Simulation summary

1. Ag2NiCl4 [Cmmm]: r2SCAN+U shifted to the HSE06 gap energy at which direct absorption first reaches 1 per micrometre 4.48 eV, calculated absorption onset energy minus bandgap 1.54 eV, energy at which direct absorption first reaches 10 per micrometre 5.07 eV, α at 589 nm (direct transitions only) 0.00 per μm, ideal solar cell efficiency for a 0.5 μm thick absorber with direct absorption only 0.6 %
2. CoO6SrW [#5]: r2SCAN+U shifted to the HSE06 gap energy at which direct absorption first reaches 1 per micrometre 3.17 eV, calculated absorption onset energy minus bandgap 0.13 eV, energy at which direct absorption first reaches 10 per micrometre 3.28 eV, α at 589 nm (direct transitions only) 0.00 per μm, ideal solar cell efficiency for a 0.5 μm thick absorber with direct absorption only 2.8 %
3. F5OTl2U [#107]: r2SCAN+rVV10 shifted to the HSE06 gap energy at which direct absorption first reaches 1 per micrometre 4.30 eV, calculated absorption onset energy minus bandgap 0.43 eV, energy at which direct absorption first reaches 10 per micrometre 6.44 eV, α at 589 nm (direct transitions only) 0.00 per μm, ideal solar cell efficiency for a 0.5 μm thick absorber with direct absorption only 0.0 %
4. F4MgPd [#65]: r2SCAN shifted to the HSE06 gap energy at which direct absorption first reaches 1 per micrometre 4.18 eV, calculated absorption onset energy minus bandgap 0.22 eV, energy at which direct absorption first reaches 10 per micrometre 4.35 eV, α at 589 nm (direct transitions only) 0.00 per μm, ideal solar cell efficiency for a 0.5 μm thick absorber with direct absorption only 0.0 %
5. CsGd2RbS4 [#187]: r2SCAN+rVV10 shifted to the HSE06 gap energy at which direct absorption first reaches 1 per micrometre 3.62 eV, calculated absorption onset energy minus bandgap 0.44 eV, energy at which direct absorption first reaches 10 per micrometre 3.78 eV, α at 589 nm (direct transitions only) 0.00 per μm, ideal solar cell efficiency for a 0.5 μm thick absorber with direct absorption only 1.3 %
6. Br6KPmSr [#163]: r2SCAN+rVV10 shifted to the HSE06 gap (remark: 4f levels left out) energy at which direct absorption first reaches 1 per micrometre 5.58 eV, calculated absorption onset energy minus bandgap 0.13 eV, energy at which direct absorption first reaches 10 per micrometre 5.64 eV, α at 589 nm (direct transitions only) 0.00 per μm, ideal solar cell efficiency for a 0.5 μm thick absorber with direct absorption only 0.0 %